Formula  Symmetry  Case  Theory  Result
Hf6Ta2Ni2Al9  P-6m2  -  r²SCAN  ρ 9.42 g/cm^3; cohesive energy 5.51 eV atom⁻¹; density of states at the Fermi level 0.61 per eV per atom
Fe(OH)Cl  Cc  -  r2SCAN+U  ρ 3.38 g/cm^3; decomposition energy (negative if stable) 53 meV/atom
Sr$_{3}$CaPt  Pm-3m  -  r²SCAN  ρ 3.84 g/cm^3; decomposition energy (negative if stable) 65 meV/atom; cohesive energy 3.06 eV atom⁻¹; density of states at the Fermi level 0.60 per eV per atom
Zr$_{3}$Zn  P4/mmm  spin-paired calculation  r²SCAN  ρ 6.69 g/cm^3; density of states at the Fermi level 1.04 per eV per atom
TiPtCu  I4mm  -  r²SCAN  ρ 11.80 g/cm^3; cohesive energy 5.44 eV atom⁻¹; density of states at the Fermi level 0.48 per eV per atom
Be$_{4}$Cr$_{3}$O$_{13}$  P-43m  -  r2SCAN+U  ρ 1.67 g/cm^3; decomposition energy (negative if stable) 140 meV/atom
Ni$_{2}$AgGe  Fm-3m  -  GGA-PBEsol  ρ 9.720 g/cm^3; mean nearest-neighbor separation 2.547 Å; lattice parameter a 5.882 Å; average nearest-neighbor distance at the 8-coordinate Ge site 2.547 Å
BaMnSbF  P4/nmm  -  r2SCAN+rVV10  ρ 5.72 g/cm^3; decomposition energy (negative if stable) -54 meV/atom; cohesive energy 4.44 eV atom⁻¹
KNb2Se4  Pnnm  -  r2SCAN+rVV10  ρ 5.07 g/cm^3; cohesive energy 4.79 eV atom⁻¹; density of states at the Fermi level 0.50 per eV per atom
HfOsAl  Pnma  -  r²SCAN  ρ 12.92 g/cm^3; cohesive energy 6.61 eV atom⁻¹; density of states at the Fermi level 0.51 per eV per atom
Rb$_{2}$NiCl$_{6}$  P-3m1  -  r2SCAN+rVV10  ρ 3.23 g/cm^3; decomposition energy (negative if stable) 50 meV/atom; cohesive energy 3.05 eV atom⁻¹
BaCuScSe$_{3}$  Cmcm  -  GGA-PBE  ρ 5.47 g/cm^3; decomposition energy (negative if stable) -51 meV/atom; cohesive energy 4.40 eV atom⁻¹